Simulation summary

compound & symmetry & theory & powder d [pm/V] & largest d with pump and harmonic polarised alike [pm/V] & Miller ratio [pm/V] \\
\hline
Rb$_{2}$Se$_{2}$ & No. 189 & DFT (r2SCAN) & 0.24 & 0.34 & 0.020 \\
AlInMgF$_{6}$ & No. 149 & DFT (r2SCAN) & 0.27 & 0.39 & 0.115 \\
Bi$_{4}$Ba$_{8}$O$_{17}$ & No. 8 & DFT (r2SCAN) & 27.2 & 53.9 & 0.427 \\
CdMgS$_{2}$ & No. 156 & DFT (r2SCAN) & 3.67 & 5.11 & 0.086 \\
TeSO$_{4}$ & No. 9 & DFT (r2SCAN) & 5.69 & 10.6 & 0.220 \\
AlInZnTe$_{2}$Se$_{2}$ & No. 1 & DFT (r2SCAN) & 41.4 & 63.4 & 0.164 \\
AlLi$_{3}$GeO$_{5}$ & No. 33 & DFT (r2SCAN) & 0.31 & 0.71 & 0.057 \\
MoW$_{2}$Se$_{6}$ & No. 156 & DFT (r2SCAN) & 1.41 & 2.10 & 0.001 \\